{"formula": "CaRuO₃", "sg": "I4/mcm, No. 140", "xc": "DFT (PBEsol)", "unit cell volume (20 atoms) [Å³]": 225.8}
{"formula": "half-Heusler ScNiBi", "xc": "DFT (PBEsol)", "volume of the unit cell [Å³]": 234.5, "number of atoms in the cell": 12}
{"formula": "Ba₂IrN", "sg": "I4̄2d, No. 122", "xc": "r2SCAN+rVV10", "unit cell volume (16 atoms) [Å³]": 480.6, "volume per atom [Å³]": 30.04}
{"formula": "NaSn₂Te₃", "sg": "Immm, No. 71", "xc": "DFT (r2SCAN)", "volume of the conventional unit cell (12 atoms) [Å³]": 372.6}
{"formula": "In₄HfZrSi₂O₁₄", "sg": "Cm, No. 8", "xc": "DFT-LDA", "unit cell volume [Å³]": 577.7, "number of formula units Z": 2}
{"formula": "FeBe₄Ge", "sg": "F4̄3m, No. 216", "xc": "DFT (r2SCAN)", "cell volume V [Å³]": 208.8, "number of atoms in the cell": 24}
{"formula": "TaWMoN₃", "sg": "R3, No. 146", "xc": "GAM", "volume of the unit cell (hexagonal axes, Z = 3) [Å³]": 188.3, "volume per atom [Å³]": 10.46}
{"formula": "RbKMg2F6", "sg": "Fm-3m", "xc": "DFT (PBEsol)", "volume of the unit cell (40 atoms) [Å³]": 520.2}
{"formula": "Co₂Pd", "sg": "I4/mmm, No. 139", "xc": "MACE-MPA-0 (machine-learned potential)", "unit-cell volume [Å³]": 75.58, "number of atoms in the cell": 6}
{"formula": "AgCuHgSiSe₄", "sg": "Pc, No. 7", "xc": "r2SCAN+rVV10", "conventional cell volume (Z = 2) [Å³]": 379.2}
{"formula": "MnOF₂", "sg": "C2/c, No. 15", "xc": "r2SCAN+U", "unit cell volume [Å³]": 176.8, "number of formula units Z": 4, "volume per atom [Å³]": 11.05}
{"formula": "barium fluorapatite (Ba₅(PO₄)₃F)", "xc": "r2SCAN+rVV10", "unit cell volume (Z = 2) [Å³]": 685.9}